DFT results

Formula  Symmetry  Theory  Result
Sr2CuAu6Sn  No. 12  r²SCAN  volume of the conventional unit cell 476.2 Å³; number of formula units Z 2
MgZnSe2  No. 8  PET-OMat-S (machine-learned potential)  volume of the conventional unit cell 404.3 Å³; number of formula units Z 4
CaSiO3  No. 74  r²SCAN  volume of the conventional unit cell (20 atoms) 182.2 Å³
Cd2Zn3O5  No. 36  r²SCAN  volume of the conventional unit cell (160 atoms) 1962 Å³
IrZn7  No. 225  SevenNet-l3i5 (machine-learned potential)  volume of the conventional unit cell 466.3 Å³; number of atoms in the cell 32
NdCuSi  No. 194  MACE-MPA-0 (machine-learned potential)  volume of the conventional unit cell 122.2 Å³; number of atoms in the cell 6; volume per atom 20.36 Å³
TaNbSi2  No. 71  r²SCAN  volume of the conventional unit cell 125.0 Å³; number of formula units Z 2
La7Lu  No. 225  r²SCAN+rVV10  volume of the conventional unit cell 1119 Å³; number of atoms in the cell 32
Ca3MoO6  No. 148  HSE  volume of the conventional unit cell (hexagonal axes, Z = 6) 826.2 Å³
Zr2TiSiO8  No. 3  r²SCAN  volume of the conventional unit cell 127.7 Å³; number of atoms in the cell 12
Ba2CrNb4O9  No. 47  r²SCAN  volume of the conventional unit cell (Z = 1) 207.2 Å³
MgZrPd2  No. 123  PET-MAD-S 1.6 (machine-learned potential)  volume of the conventional unit cell 70.88 Å³; number of atoms in the cell 4
InGa4As3Sb2  No. 8  MACE-MPA-0 (machine-learned potential)  volume of the conventional unit cell 546.3 Å³; number of formula units Z 2
Ta5Pt  No. 12  EAM (force field)  volume of the conventional unit cell 214.0 Å³; number of formula units Z 2
ZnRh2Se4  No. 227  r²SCAN  volume of the conventional unit cell (Z = 8) 1142 Å³
RbLaZr2O6  No. 123  GGA-PBE  volume of the conventional unit cell 145.2 Å³; number of formula units Z 1